Compound & Symmetry & Method & Result \\
\hline
Nb5Co & P4/mmm & PET-OMat-S (machine-learned potential) & cell volume V (Z = 1) 102.4 Å³ \\
In$_4$AlAs$_4$Sb & R3m & r2SCAN meta-GGA & unit cell volume (hexagonal axes) 859.5 Å³; number of formula units Z 3 \\
Zn$_2$SeTe & P3m1 & SevenNet-l3i5 (machine-learned potential) & unit-cell volume 106.8 Å³; number of formula units Z 1 \\
Ge$_3$Si$_7$ & Imm2 & r²SCAN+rVV10 & unit cell volume 414.6 Å³; number of formula units Z 2 \\